In1 Se3 (#1) was studied in r²SCAN+rVV10, where its 45 component of the elastic stiffness tensor in Voigt notation equals -2.5 GPa, its 46 component of the elastic stiffness tensor in Voigt notation equals 1.6 GPa and its 56 component of the elastic stiffness tensor in Voigt notation equals 3.4 GPa.

Within r2SCAN meta-GGA, F6 Li1 Na1 Si1 (#149) is found to have an effective mass of holes in the a–b plane of 35 m0 and a hole effective mass along the c axis of 37 m0.

Within r2SCAN meta-GGA, Ca1 La2 Pt2 (#127) is found to have an ε1 at 633 nm of -5.3 and an ε2 at 633 nm of 11.

Within r²SCAN+D3(BJ)-ATM, strontium gallate (#62) (fixed SrAl2O4 cell) is found to have a calculated smallest direct gap of 4.536 eV.

ordered TaSe0.75S1.25 (#8) was studied in rVV10, where its ΔEf equals -0.97 eV/atom.

Mg2 O6 Sn1 Ti1 (#146) was studied in r²SCAN + spin-orbit coupling, where its SOC-induced valence-band spin splitting equals 20 meV and its CB spin splitting equals 0.00 meV.

Within HSE06 + spin-orbit coupling, mobile electrons in Al1 Ga1 Sr1 Te4 (#125) is found to have a 300 K Seebeck coefficient when doped to 1e+18 carriers per cubic centimeter of -320 μV K⁻¹, a 300 K Seebeck coefficient when doped to 1e+19 carriers per cubic centimeter of -141 μV K⁻¹ and a 300 K Seebeck coefficient when doped to 1e+20 carriers per cubic centimeter of -38 μV K⁻¹.

Within r2SCAN meta-GGA, H6 Mg7 O14 Si2 (#173) is found to have a ΔEf of -2.46 eV/atom. Experiment gives it a formation enthalpy of -2.5481 eV/atom (phase A, 298 K).

Within DFT (PBEsol), a neutral Pt vacancy in Ba2Pt6GaAs (R-3m) (30-atom cell) is found to have an electronic DOS in a window of about ±0.4 eV centered on the Fermi energy of 0.385 states/eV per atom.

Within r2SCAN meta-GGA, Y3Si2S8Br (C2/c) is found to have a mean Bader basin volume V_Bader of Y of 14.9 Å^3, a mean Bader basin volume V_Bader of Si of 5.3 Å^3, a mean Bader basin volume V_Bader of S of 27.4 Å^3 and a mean Bader basin volume V_Bader of Br of 35.5 Å^3.

Within r2SCAN meta-GGA, Fe2 Hf3 Ni1 (#123) is found to have a shear modulus of 67.3 GPa, an E-modulus of 176 GPa, a Poisson ratio of 0.31, a crystallographic density Dx of 12.4 g/cm³, a K of 154 GPa and an AU of 0.21.

Within HISS, Ni3Ga (Pm-3m) is found to have a net spin moment of 0.32 Bohr magnetons per atom. Experiment gives Ni3Ga (Pm-3m) a saturation moment per atom of 0.122 μB (doped with 1 at.% Fe; printed per Fe atom, magnetization).